{"compound": "CaMg2(SO4)3", "space_group": "P63/m", "system": "holes", "method": "r²SCAN+SOC", "remark": "The holes are so heavy that they may hop rather than move in bands, which the calculation assumes", "thermopower at room temperature for a doping level of 1e+18 cm⁻³ [μV/K]": 811, "thermopower at room temperature for a doping level of 1e+19 cm⁻³ [μV/K]": 613, "thermopower at room temperature for a doping level of 1e+20 cm⁻³ [μV/K]": 414, "thermopower at room temperature for a doping level of 1e+21 cm⁻³ [μV/K]": 216}
{"compound": "tetragonal NaCuRhF6", "space_group": "P4_2nm", "method": "r²SCAN shifted to the HSE06 gap", "static index of refraction (electronic only)": 1.70, "high-frequency dielectric constant ε_∞": 2.90, "refractive index n (λ = 589 nm)": 1.77, "zero-frequency electronic birefringence Δn(0)": 0.045, "Δn at 589 nm": 0.052, "V_d": 11}
{"compound": "monoclinic Na3Ba2USe6", "space_group": "C2/m", "method": "HSE06 hybrid DFT", "calculated E_g (direct) [eV]": 2.13}
{"compound": "orthorhombic Mg3Hg2Se5", "space_group": "Imm2", "system": "(0 3 1) surface plane", "method": "r²SCAN+rVV10", "γ_surf [J/m²]": 0.54}
{"compound": "triclinic LaCuW2O8", "space_group": "P-1", "method": "r²SCAN shifted to the HSE06 gap", "index of refraction at 589 nm for light polarized 32° from the c-axis": 2.17, "real part of the refractive index at 589 nm with the electric field 19° off the b axis": 2.33, "n(589 nm) at 22° from the a axis": 2.43}
{"compound": "trigonal NdTbO2(CN2)", "space_group": "P3m1", "method": "r2SCAN meta-GGA", "formation enthalpy [eV atom⁻¹]": -2.33}
{"compound": "monoclinic MgB2SeS3", "space_group": "Cm", "method": "DFT (PBEsol)", "calculated band gap [eV]": 1.71}
{"compound": "tetragonal Ba3Sc2Cr2As2O5", "space_group": "I4/mmm", "system": "(0 0 1) surface plane, half a layer of Ba termination above 2 O", "method": "r2SCAN meta-GGA", "vacuum work function [eV]": 1.07}